First-principles data

| Compound | Method | Remark | Effective work function [eV] |
|---|---|---|---|
| V$_3$Ni on a-ZrO$_2$ | r2SCAN | a learned potential made the glass; this method failed a lab check: effective work function on HfO₂ | 4.04 |
| crystalline ScZrC$_2$ on a-ZrO$_2$, with 4.5 interfacial O atoms per nm² | r2SCAN | a learned potential made the glass; this method failed its lab check | 3.619 |
| OsSb on amorphous ZrO2 | r2SCAN | a learned potential made the glass; this method failed a lab check: effective work function on HfO₂ | 4.75 |
| crystalline HfTaN$_2$ on a-ZrO$_2$, with 2 interfacial O atoms per nm² | r2SCAN | a learned potential made the glass; this method failed its lab check | 3.703 |